[DFT-r2SCAN] tetragonal PbBiSe2F [P4/nmm]: volume of the conventional unit cell = 252.2 Å³, number of formula units Z = 2, volume per atom = 25.22 Å³
[SG4] tetragonal silver indium oxide Ag2InO4 [I41/a]: cell volume V (Z = 4) = 332.2 Å³, volume per atom = 11.87 Å³
[PET-OMAD-S (machine-learned potential)] tetragonal Y-Pt-Sn compound Y2Pt2Sn [P4/mbm]: volume of the unit cell (10 atoms) = 213.4 Å³
[DFT-r2SCAN] tetragonal Sr-Zr-Pt-Ga compound Sr2ZrPt4Ga3 [P-4m2]: unit cell volume (10 atoms) = 204.4 Å³
[PET-OMAD-S (machine-learned potential)] MnP-type NiGe: conventional cell volume = 104.8 Å³, number of atoms in the cell = 8
[r2SCAN+rVV10] monoclinic C10H6Ag2N10O6 [C2/c]: unit cell volume (136 atoms) = 1482 Å³
[DFT-PBEsol] monoclinic zirconium molybdenum oxide ZrMo2O8 [C2/c]: cell volume = 566.9 Å³, number of formula units Z = 4, volume per atom = 12.88 Å³
[optB86b-vdW] hexagonal Ta-Zn compound Ta5Zn [P-62m]: unit cell volume (6 atoms) = 106.2 Å³, volume per atom = 17.69 Å³
[SCAN] A15 Nb3Ga [Pm-3n]: unit cell volume = 136.2 Å³, number of formula units Z = 2
[DFT-r2SCAN] MgZnAl [P-62m]: unit-cell volume = 157.7 Å³, number of formula units Z = 3
[DFT-r2SCAN] tetragonal lithium cadmium neptunium fluoride Li2CdNpF8 [I-4]: volume of the conventional unit cell = 292.8 Å³, number of formula units Z = 2, volume per atom = 12.20 Å³
[DFT (LDA)] cubic Mg-La-Ru compound MgLa3Ru [Pm-3m]: volume of the unit cell = 158.2 Å³, number of formula units Z = 1, volume per atom = 31.64 Å³